Crystal & Symmetry & System & Theory & Lowest Γ-point phonon frequency excluding acoustic modes (imaginary reported as negative) [cm^-1] \\
\hline
PtIr2Ti3 & P4/mmm & -2.4% (001) biaxial strain & PET-OMAD-S (machine-learned potential) & 63.56 \\
Mo5Ti & Cmmm & - & HSE03 & 197.4 \\